Calculated properties

When a neutral oxygen monovacancy (VO) (site 2 of 3) in IrAgBi2O8 in P2/m, #10 (24-site supercell) is calculated with vdW-DF2, the average DOS within approximately ±0.4 eV of the Fermi level is 0.525 states/eV per atom.
When substitutional silver on the platinum site (AgPt) (next to 1 Au, 10 Pt and 1 Sn) in Pt4AuSn in P2_1/m, #11 (1-in-16 replacement) is calculated with HSE, the average DOS within approximately ±0.4 eV of the Fermi level is 0.308 states/eV per atom.
When LaPdSb2 in P4/nmm, #129 is calculated with HSE12, the average DOS within approximately ±0.4 eV of the Fermi level is 0.437 states/eV per atom.
We ran HSE on Bi substituting for Si (9-fold site) in Ta5Si3 in Fmmm (1 in 12) and found that its average DOS within approximately ±0.4 eV of the Fermi level is 0.330 states/eV per atom.
We ran GGA-PBEsol on MgScNi4 in F-43m and found that its average DOS within approximately ±0.4 eV of the Fermi level is 0.838 states/eV per atom.
When substitutional gallium on the aluminum site (GaAl) (site 1 of 5) in InAl5P4Sb2 in P3m1, #156 (1-in-15 replacement) is calculated with HSE, the average DOS within approximately ±0.4 eV of the Fermi level is 0.052 states/eV per atom.
When TaFeAs in Pnma is calculated with HSE, the average DOS within approximately ±0.4 eV of the Fermi level is 0.232 states/eV per atom.
When pentaniobium trisilicide in I4/mcm, #140 (-1.2% (110) biaxial strain) is calculated with r²SCAN, the average DOS within approximately ±0.4 eV of the Fermi level is 0.390 states/eV per atom, the energy relative to the unstrained structure is 6.039 meV per atom and the average in-plane stress (σ_xx + σ_yy)/2 (tensile > 0) is -5.122 GPa.
When V2W6CN7 in P3m1, #156 is calculated with r²SCAN, the average DOS within approximately ±0.4 eV of the Fermi level is 0.435 states/eV per atom.
When ordered NiZr0.625Ti0.375 in I4/mmm, #139 is calculated with r²SCAN, the average DOS within approximately ±0.4 eV of the Fermi level is 1.062 states/eV per atom.
We ran BEEF-vdW on substitutional boron on the carbon site (BC) in TiTa2C2 in C2/c, #15 (1-in-12 replacement) and found that its average DOS within approximately ±0.4 eV of the Fermi level is 0.504 states/eV per atom.
When a neutral hafnium monovacancy (VHf) (7-fold site) in Hf5ZnSb3 in P6_3/mcm, #193 (36-site supercell) is calculated with optPBE-vdW, the average DOS within approximately ±0.4 eV of the Fermi level is 0.518 states/eV per atom.
We ran r2SCAN+SOC on Sc3GeN in Cmcm and found that its average DOS within approximately ±0.4 eV of the Fermi level is 0.622 states/eV per atom.
We ran r²SCAN on substitutional gold on the ruthenium site (AuRu) in La3Ru in Pnma, #62 (1-in-8 replacement) and found that its average DOS within approximately ±0.4 eV of the Fermi level is 1.096 states/eV per atom.
When a neutral scandium monovacancy (VSc) (14-fold site) in Y2Sc2O in P4/mmm, #123 (30-site supercell) is calculated with r²SCAN, the average DOS within approximately ±0.4 eV of the Fermi level is 1.137 states/eV per atom.
We ran LDA on Y8As3Te4S in R-3m, #166 and found that its average DOS within approximately ±0.4 eV of the Fermi level is 0.383 states/eV per atom.
When 4Hb-tantalum diselenide is calculated with r2SCAN+rVV10, the average DOS within approximately ±0.4 eV of the Fermi level is 0.531 states/eV per atom.
We ran GGA-PBEsol on Zr2NiSi in P-1, #2 and found that its average DOS within approximately ±0.4 eV of the Fermi level is 0.885 states/eV per atom and its relative energy vs. Pmma ordering is -26.01 meV per atom.
We ran BEEF-vdW on Sc6AsPS4 in Pmmm (1 + 1 superlattice) and found that its average DOS within approximately ±0.4 eV of the Fermi level is 0.472 states/eV per atom.
We ran r2SCAN+D3(BJ)-ATM on Ti4Bi2Sb5As in Amm2 (+2.4% biaxial strain in the (010) plane) and found that its average DOS within approximately ±0.4 eV of the Fermi level is 0.404 states/eV per atom, its energy relative to the unstrained structure is 13.79 meV per atom and its average in-plane stress (σ_xx + σ_yy)/2 (tensile > 0) is 4.218 GPa.
We ran r²SCAN on SrCu2Ag3 in R3m, #160 and found that its average DOS within approximately ±0.4 eV of the Fermi level is 0.402 states/eV per atom and its highest zone-center phonon frequency of the computed cell is 229.2 1/cm.
We ran r²SCAN on neutral germanium on the cobalt site (GeCo) in CaCoCuGe2 in I-4m2, #119 (25-site supercell) and found that its average DOS within approximately ±0.4 eV of the Fermi level is 0.389 states/eV per atom, its degree of spin polarisation around E_F is -15.89 % and its maximum local spin moment is 1.230 μB.
We ran WC on Ti3Sn in Pm-3m, #221 and found that its average DOS within approximately ±0.4 eV of the Fermi level is 1.511 states/eV per atom.
We ran r²SCAN on o-Ni4B3 (at p = 3 GPa) and found that its average DOS within approximately ±0.4 eV of the Fermi level is 0.322 states/eV per atom.